Computed values

Compound	Symmetry	Method	Remark	Result	expt.
monoclinic In6S7	No. 11	r²SCAN	-	energy above hull 23 meV/atom; cohesive energy 3.40 eV/atom; density 4.98 g/cm³	-
MgCd2O3	Cc	r²SCAN	-	energy above hull 108 meV/atom; cohesive energy 3.78 eV/atom; density 5.63 g/cm³	-
Np(PO4)Cl	C2/m	r²SCAN	-	energy above hull 0.0 meV/atom; cohesive energy 5.75 eV/atom; density 5.80 g/cm³; formation energy with spin-orbit coupling -2.830 eV/atom	-
rhombohedral SrHfO3	No. 148	r²SCAN	-	energy above hull 86 meV/atom; cohesive energy 6.90 eV/atom; density 7.05 g/cm³; formation energy with spin-orbit coupling -3.564 eV/atom	SrHfO3 (monoclinic): formation enthalpy -1783.6 kJ/mol, or -3.6972 eV/atom (298 K); SrHfO3 (perovskite): density 7.74 g/cm³ (from unit-cell volume)
Ra3ZnGe2O8	P-3m1	r²SCAN	-	energy above hull 53 meV/atom; cohesive energy 4.97 eV/atom; density 7.60 g/cm³; formation energy with spin-orbit coupling -2.369 eV/atom	-
TlNiGaO4	Imma	r²SCAN+U	-	energy above hull 103 meV/atom; density 7.97 g/cm³; formation energy with spin-orbit coupling -1.346 eV/atom	-
tetragonal Fr3PtO4	No. 139	r²SCAN	-	energy above hull 0.0 meV/atom; density 7.85 g/cm³; formation energy with spin-orbit coupling -1.150 eV/atom	-
orthorhombic SrCa2S3	No. 71	r²SCAN	-	energy above hull 18 meV/atom; cohesive energy 4.92 eV/atom; density 2.97 g/cm³	-
monoclinic LiGaH3	No. 14	r²SCAN	-	energy above hull 20 meV/atom; cohesive energy 2.46 eV/atom; density 2.26 g/cm³	-
orthorhombic CdAl4S7	No. 31	r²SCAN+rVV10	-	energy above hull 89 meV/atom; cohesive energy 4.26 eV/atom; density 2.46 g/cm³	-
ZnMn2(PO4)2	C2/c	r²SCAN+U	-	energy above hull 42 meV/atom; density 4.02 g/cm³	-
xenotime-type EuAsO4	-	r²SCAN	-	energy above hull 9 meV/atom; cohesive energy 5.03 eV/atom; density 5.85 g/cm³	-
TlCoCrSe3	P21/m	r²SCAN	-	energy above hull 18 meV/atom; cohesive energy 3.54 eV/atom; density 6.38 g/cm³; formation energy with spin-orbit coupling -0.539 eV/atom	-
monoclinic Sr3AtO7	No. 8	r²SCAN	-	energy above hull 110 meV/atom; density 5.42 g/cm³; formation energy with spin-orbit coupling -1.746 eV/atom	-
NaBiWO4(SO4)	I-4	r²SCAN	-	energy above hull 20 meV/atom; cohesive energy 4.97 eV/atom; density 6.30 g/cm³; formation energy with spin-orbit coupling -1.834 eV/atom	-
CdIn4I6	P4/mnc	r²SCAN+rVV10	-	energy above hull 3 meV/atom; cohesive energy 2.45 eV/atom; density 5.66 g/cm³; formation energy with spin-orbit coupling -0.554 eV/atom	-
monoclinic Sb2Se3	No. 14	r²SCAN+rVV10	-	energy above hull 25 meV/atom; cohesive energy 3.00 eV/atom; density 5.57 g/cm³; formation energy with spin-orbit coupling -0.257 eV/atom	Sb2Se3 (Pnma): cohesive energy 2.82 eV per atom (heats of formation), formation enthalpy -30.5 kcal/mol (298 K, high-temperature calorimetry); Sb2Se3 (orthorhombic, Pnma): density 5.84 g/cm³
hexagonal Al6(BO3)5F3	No. 176	r²SCAN	-	energy above hull 0.0 meV/atom; cohesive energy 6.49 eV/atom; density 3.29 g/cm³	density 3.28 g/cm³ (jeremejevite, calculated from X-ray cell)
monoclinic Tl2PbNpCl8	No. 10	r²SCAN+U	-	energy above hull 62 meV/atom; density 4.50 g/cm³	-
hexagonal Sr3Te2O9	No. 194	r²SCAN	-	energy above hull 62 meV/atom; cohesive energy 4.65 eV/atom; density 5.67 g/cm³; formation energy with spin-orbit coupling -2.104 eV/atom	-
KZrSnF7	Pmna	r²SCAN	-	energy above hull 0.0 meV/atom; cohesive energy 5.01 eV/atom; density 4.11 g/cm³; formation energy with spin-orbit coupling -3.414 eV/atom	-
rhombohedral K4SmHo3Se8	No. 166	r²SCAN+rVV10	-	energy above hull 2 meV/atom; density 5.22 g/cm³	-
orthorhombic K3Sb(NO3)3F3	No. 36	r²SCAN	-	energy above hull 52 meV/atom; cohesive energy 3.88 eV/atom; density 2.81 g/cm³; formation energy with spin-orbit coupling -1.365 eV/atom	-
triclinic Cu3Nb2O8	No. 2	r²SCAN	-	energy above hull 89 meV/atom; cohesive energy 5.46 eV/atom; density 4.88 g/cm³	-
triclinic Gd6RhCl10	No. 2	r²SCAN+rVV10	-	energy above hull 21 meV/atom; cohesive energy 4.84 eV/atom; density 4.90 g/cm³	-
tetragonal CsPu2Cl8	No. 123	r²SCAN+rVV10	-	energy above hull 89 meV/atom; cohesive energy 3.98 eV/atom; density 4.23 g/cm³; formation energy with spin-orbit coupling -2.276 eV/atom	-
orthorhombic Er2SiO4Se	No. 57	r²SCAN	4f levels left out	energy above hull 2 meV/atom; density 7.70 g/cm³	density 7.562 g/cm³ (X-ray density)
CsZnAs	P-6m2	r²SCAN+rVV10	-	energy above hull 0.0 meV/atom; cohesive energy 2.42 eV/atom; density 5.05 g/cm³	-
monoclinic RbKCuCl4	No. 11	r²SCAN+rVV10	-	energy above hull 50 meV/atom; cohesive energy 3.23 eV/atom; density 2.86 g/cm³	-
tetragonal FrPrSe4	No. 125	r²SCAN+rVV10	4f levels left out	energy above hull 0.0 meV/atom; density 5.97 g/cm³; formation energy with spin-orbit coupling -1.366 eV/atom	-
monoclinic Th2TaNbN6	No. 14	r²SCAN	-	energy above hull 6 meV/atom; cohesive energy 7.15 eV/atom; density 10.4 g/cm³; formation energy with spin-orbit coupling -1.647 eV/atom	-
monoclinic C10H10O4	No. 14	r²SCAN+rVV10	-	energy above hull 206 meV/atom; cohesive energy 5.01 eV/atom; density 1.44 g/cm³	-